DFT results

Within r²SCAN+rVV10, Nb(110) (Im-3m) on KTaO3(110) (Pm-3m) (remark: this method failed a lab check: work of separation) is found to have a W_sep of 2.00 J/m².
Hf2 Mg1 Pd3 in P-3m1 was studied in DFT (r2SCAN), where its plasma energy ħω_p equals 4.10 eV, its square root of the mean-square Fermi velocity equals 4.31 ×10⁵ m/s, its electrical resistivity times electron MFP equals 13.4 ×10⁻¹⁶ Ω m², its min. plasma freq. equals 4.01 eV, its ωp,max equals 4.15 eV and its figure of merit ρλ along the optimal transport axis equals 13.1 ×10⁻¹⁶ Ω m².
Hf1 S1 Se3 Ti1 in Pm was studied in rev-vdW-DF2, where its E_f equals -1.32 eV atom⁻¹.
Within hybrid DFT (HSE06), Ac1 O4 Ta1 in Pnma is found to have a theoretical bandgap energy of 4.86 eV.